First-principles data

At the DFT-PBEsol level, AgAlSe2 (P-4m2) (-1.5% biaxial strain in the (001) plane) shows a lowest optical phonon at the zone centre (negative if imaginary) of 43.44 cm⁻¹, a mean lattice thermal conductivity at 300 K of 1.480 W/(m K), a lattice thermal conductivity across the c axis at 300 K of 1.707 W/(m K), a lattice thermal conductivity along the c axis at 300 K of 1.028 W/(m K) and a mean lattice thermal conductivity at 300 K with a single isotope of each element of 1.487 W/(m K).
According to PET-MAD-S 1.6 (machine-learned potential), hexagonal PbSSeZn (P63mc, No. 186) has a lowest optical phonon at the zone centre (negative if imaginary) of -41.04 cm⁻¹.
According to DFT-r2SCAN, trigonal Hf6N2O (P-31m, No. 162) (at 5 GPa) has a lowest optical phonon at the zone centre (negative if imaginary) of 103.7 cm⁻¹.
According to rVV10, hexagonal HfSe2Te2W (P-6m2, No. 187) has a lowest optical phonon at the zone centre (negative if imaginary) of 17.27 cm⁻¹.
At the PET-OMAD-S (machine-learned potential) level, orthorhombic BaGeLi2S2Se2 (Fmm2, No. 42) (on the lattice of Li2PbGeSe2S2) shows a lowest optical phonon at the zone centre (negative if imaginary) of 63.43 cm⁻¹.
According to DFT-PBEsol, orthorhombic OSY (Cmce, No. 64) has a lowest optical phonon at the zone centre (negative if imaginary) of 74.26 cm⁻¹, a mean electronic relative permittivity of 6.402, a mean lattice thermal conductivity at 300 K of 5.077 W/(m K), a mean lattice thermal conductivity at 300 K with a single isotope of each element of 5.090 W/(m K) and a long-wavelength refractive index (mean over directions) of 2.530.
According to DFT-r2SCAN, gamma′-AlNi3 (Pm-3m, No. 221) (+2% uniaxial strain along [001]) has a lowest optical phonon at the zone centre (negative if imaginary) of 213.5 cm⁻¹.
According to DFT-PBEsol, Ba3As2O8 (R-3m) (on the lattice of Ba3Ta2O8) has a lowest optical phonon at the zone centre (negative if imaginary) of 18.00 cm⁻¹, a mean electronic relative permittivity of 3.451, a long-wavelength refractive index (mean over directions) of 1.858 and a birefringence (extraordinary less ordinary index) of 0.023.
At the PBEsol+D3(BJ)-ATM level, orthorhombic AlAs3BGa (Imm2, No. 44) shows a lowest optical phonon at the zone centre (negative if imaginary) of 72.00 cm⁻¹.
According to DFT-PBEsol, tetragonal Bi2Co2TiV (P-4m2, No. 115) (on the lattice of TiVCo2Sb2) has a lowest optical phonon at the zone centre (negative if imaginary) of 57.79 cm⁻¹.
At the DFT-PBEsol level, delafossite CuO2Y (R-3m, No. 166) (-1% biaxial strain in the (11-20) plane) shows a lowest optical phonon at the zone centre (negative if imaginary) of 121.8 cm⁻¹, a mean electronic relative permittivity of 5.094 and a long-wavelength refractive index (mean over directions) of 2.257.
According to DFT-HSE06, trigonal Al4In2N5P (P3m1, No. 156) has a lowest optical phonon at the zone centre (negative if imaginary) of 51.46 cm⁻¹.